Calculated properties

Task: estimate the optB86b-vdW result for Os2Au5Si [Pbam].
Answer: DOS near EF (about ±0.4 eV) 0.608 states/eV per atom

Task: estimate the r²SCAN result for the Ba-Zn compound Ba2Zn3 [#71].
Answer: width of the energy range where the principal components of Re ε differ in sign 0.00 eV and mean imaginary part of the interband dielectric function from 800 to 2500 nm 32

Q: What does r2SCAN+rVV10 give for trigonal Te?
A: The mass per unit volume is 6.19 g/cm³, the formation energy with respect to competing phases is -2 meV per atom and the cohesive energy (E_coh) is 2.51 eV per atom.
When Te (P3121) is measured, the density is 6.25 g/cm³ (metallic, 293 K) and the cohesive energy is 196.73 kJ/mol (enthalpy of atomization at 298 K).

Q: What does r2SCAN+U+rVV10 give for CuFeO3 (copper iron oxide) [#148]?
A: The modulus of elasticity in shear is 92 GPa and the Young's modulus is 242 GPa.

Q: What does optPBE-vdW give for the W-Ta-Ru-Ni compound WTaRuNi [#47] (lattice fixed to that of WMoRuNi)?
A: The DOS near EF (about ±0.2 eV) is 0.720 states/eV per atom, the mean Fermi speed is 5.014 10⁵ m/s and the maximum local spin moment is 0.000 Bohr magnetons.

Task: estimate the HISS result for Ag2AuSb4 (silver gold antimonide) [#12].
Answer: calculated Eg 0.00 eV

Q: What does HSE06 give for a magnesium-for-yttrium substitution in Y4Al2O9 (yttrium aluminum oxide) [#14] (on the 4e position, fractional coordinates 0.34, 0.13, 0.94)?
A: The ε(+2/+1) − Ev is 0.83 eV, the Ec − ε(+2/+1) is 5.21 eV, the ε(+1/-1) − Ev is 1.30 eV and the Ec − ε(+1/-1) is 4.74 eV.

Task: estimate the r²SCAN result for the (11-20) surface of D019 TiCo3 [P63/mmc].
Answer: electron work function 4.34 eV

Q: What does r2SCAN + SOC give for the Ti-Fe-Ni-Ir compound TiFeNiIr [#47]?
A: The m_orb(Fe) for M ∥ a is 0.071 Bohr magnetons and the Fe orbital moment for magnetization along the b axis is 0.075 Bohr magnetons.

Task: estimate the r²SCAN result for GaAl3B2N6 [#156] (external pressure of 5 GPa).
Answer: calculated Eg 4.21 eV

Q: What does r²SCAN give for Co2NiZnC (cobalt nickel zinc carbide) [#123]?
A: The magnitude of the Ni quadrupole coupling constant is 6.39 MHz, the highest nuclear quadrupole resonance frequency of nickel is 3.20 MHz, the electric field gradient (EFG) Vzz at zinc nuclei is -1.18 ×10²¹ V/m², the EFG asymmetry parameter η at the Zn site is 0.00, the magnitude of the Zn quadrupole coupling constant is 3.48 MHz and the highest nuclear quadrupole resonance frequency of zinc is 1.04 MHz.

Q: What does r²SCAN give for the Hf-Mn-Au compound HfMnAu4 [#123]?
A: The formation energy is -0.45 eV per atom.